* NbAuAl (space group I4mm, no. 107): r²SCAN absorption of a small sphere in water (400 to 700 nm) 12 μm²/μm³, absorption of a small sphere in water (700 to 1350 nm) 4.2 μm²/μm³
* Ga4Bi2SeS (space group I-4m2, no. 119): r²SCAN volume 23 Å³ per atom
* a-Sb50Se39P11: r2SCAN with HSE06's shift (remark: a learned potential made the glass) refractive index at 1550 nm 4.539
* Cu2ZnGeTe3S (space group Cm, no. 8), F_Te center, Wyckoff position 2a at (0.61, 0, 0.2), chemical potentials most favourable to the defect: r2SCAN+rVV10 with HSE06 band edges formation energy with Fermi level at valence band top (charge +1) 1.30 eV, formation energy with Fermi level at valence band top (charge -1) 1.74 eV
* CoPdNi6 (space group P-6m2): EAM (force field) volume 12 Å³ per atom
* Hg2Ge2AsP3 (space group C2, no. 5), electrons in the conduction band: r2SCAN + spin-orbit coupling (remark: The undoped crystal's own electrons and holes change the coefficient by 10 μV/K or more up to 10¹⁸ per cm³ at 600 K and up to 10¹⁸ at 900 K, and the second set's often at heavier doping and lower temperature too. Those values hang on the gap, and on giving electrons and holes the same relaxation time. r2SCAN usually makes a gap too narrow. HSE06 gives these bands a gap of 0.49 eV) highest power factor over relaxation time (with a coefficient of at least 100 microvolt per K, 600 K) 1.5 ×10¹⁰ W/(m K² s), highest power factor over relaxation time (with a coefficient of at least 100 microvolt per K, 900 K) 3.4 ×10¹⁰ W/(m K² s)
* NiGaS2 (space group P-4m2): r²SCAN states at the Fermi level 0.23 per eV per atom
* Y3Mg3RhCuAl (space group P-6, no. 174): r²SCAN interband ε2 (3 eV) 9.1, interband ε2 (5 eV) 6.7